Computed values

We ran DFT (r2SCAN) on Zr5Os3C [P4/mmm] and found that its total spin moment is 0.00 μB per formula unit. When cubic perovskite KNiF₃ is calculated with AM05 (remark: in its own antiferromagnetic order), the magnetic moment per formula unit is 0.00 μB. We ran DFT (r2SCAN) on RbZr₂Ir₃Pt₂Al₂As₂ [P-3m1, #164] and found that its net moment is 0.00 μB/formula unit. When BaCr2Fe2O7 [R32] is calculated with DFT (r2SCAN), the net moment per formula unit is 0.00 μB.